Simulation summary

| formula | space group | theory | remark | result |
|---|---|---|---|---|
| tetragonal Y₂RuNi | P4/mmm | GGA-PBEsol | - | cell volume (4 atoms) 74.99 Å³ |
| orthorhombic AuNiAgIn | F222 | r²SCAN | - | unit-cell volume 261.7 Å³; number of atoms in the cell 16 |
| Y2Na2S2TeSe | Amm2 | MACE-MPA-0 (machine-learned potential) | - | cell volume 407.8 Å³; number of formula units Z 2 |
| tetragonal Cs₂SrCdBi₂ | P-4m2 | HSE | - | unit cell volume (Z = 1) 264.5 Å³ |
| rhombohedral InAlBi₂ | R-3m | MACE-MPA-0 (machine-learned potential) | - | cell volume (hexagonal axes, 12 atoms) 347.6 Å³ |
| orthorhombic KAuSeS | Pmc2₁ | r²SCAN | - | conventional cell volume 211.0 Å³; number of atoms in the cell 8 |
| tetragonal FeNi₄Cd₃ | P4/mmm | r2SCAN-L | - | unit cell volume 113.6 Å³; number of atoms in the cell 8 |
| YCuAl4Ge2 | R-3m | r²SCAN | - | unit cell volume (hexagonal axes) 450.0 Å³; number of atoms in the cell 24 |
| triclinic MgZnGeSiN₄ | P1 | LDA | doubtful: the cell isn't fully relaxed | conventional cell volume 171.5 Å³; number of formula units Z 2 |
| B2 TiCo | - | MEAM (force field) | - | volume of the unit cell 24.93 Å³; number of atoms in the cell 2 |
| trigonal HgZnSSe | P3m1 | r2SCAN+rVV10 | - | volume of the unit cell 95.70 Å³; number of formula units Z 1 |
| orthorhombic W₂AgRh | Pmm2 | LDA | - | cell volume V 59.08 Å³; number of formula units Z 1 |
| orthorhombic BaSrCa₂Sn₂ | Pmn2₁ | PET-OMAD-S (machine-learned potential) | - | volume of the conventional unit cell 421.2 Å³; number of atoms in the cell 12; volume per atom 35.10 Å³ |
| rhombohedral AlS | R-3m | optB86b-vdW | - | unit cell volume (hexagonal axes, Z = 6) 262.7 Å³ |
| Ba2ZrRuO6 | Fm-3m | revPBE | - | volume of the conventional unit cell (40 atoms) 573.9 Å³ |
| tetragonal ReSn₄ | I4/mmm | GGA-PBEsol | - | unit cell volume (Z = 2) 245.6 Å³ |